Calculated properties

formula; space group; system; theory; result
FeMnLi3O6; C2, #5; -; r²SCAN + spin-orbit coupling; "magnetic anisotropy constant 0.32 MJ/m³; magnetic anisotropy energy 0.098 meV per magnetic atom"
GaIn5P5As; P3m1, #156; -; HSE; "computed widest gap near the Fermi level 0.921 eV; computed gap between filled and empty levels 0.921 eV"
V2MoN3; R32; on the lattice of Ta2MoN3; r²SCAN; lowest optical phonon at the zone centre (negative if imaginary) 173.7 cm⁻¹
Mg2Sn2PbTe5; I4mm, #107; -; PET-OMat-S (machine-learned potential); lowest optical phonon at the zone centre (negative if imaginary) -31.55 cm⁻¹
TiNdGe; P4/nmm, #129; -; r²SCAN; "colour CIELAB (L*) 74; colour CIELAB (a*) -3; colour CIELAB (b*) 3; colour CIELAB (C*) 4"
molybdenum(V) fluoride; C2/c, #15; -; r²SCAN+U+rVV10; magnetisation 0.14 T
Mg3Pd2Zn4; C2/m; -; r²SCAN; energy of formation -0.4 eV per atom
Ag3CsSe2; C2/m, #12; point defect V_Ag^{0} (next to 7 Ag and 3 Se), 36-atom host supercell, chemical potentials taken from the elemental phases; GGA-PBEsol; defect formation energy 0.6 eV
CuY3SiS7; P63, #173; for T = 600 K; r²SCAN; "lattice thermal conductivity 1.2 W/(m K); isotopically pure lattice thermal conductivity 1.2 W/(m K); lattice thermal conductivity in 100 nm grains 1.0 W/(m K); lattice thermal diffusivity 0.60 mm²/s; isochoric heat capacity 1.99 MJ/(m³ K); heat capacity weighted anharmonic linewidth percent of frequency 3.9"
Mg3NiRu2Sn3; P-62m; -; r²SCAN; "states at the Fermi level per eV per atom of its element (Ni 3d) 0.32; states at the Fermi level per eV per atom of its element (Ru 4d) 0.85; states at the Fermi level per eV per atom of its element (Sn 5s) 0.044; states at the Fermi level per eV per atom of its element (Sn 5p) 0.38"
InLaTeO6; P312, #149; -; r²SCAN; "strongest infrared line 492 cm-1; strongest infrared line's intensity 1884 km/mol; total infrared intensity 6789 km/mol; highest polar longitudinal frequency 706 cm-1"
Zr3SiN; Cmcm; (100) surface, 5.1 Å film; r²SCAN+SOC; density of states within about 0.2 eV of the Fermi level 0.726 states/eV per atom